First-principles data

r²SCAN+rVV10 run on LiLaSiS4 (Ama2) finished: highest hole effective mass in any crystal direction = 1.63 m_e, VB1–VB2 splitting at the VBM = 0.05 eV, smallest vertical gap to the next band up among states near the conduction band edge = 0.32 eV, smallest separation ΔE_min to the next band for near-edge hole states = 0.01 eV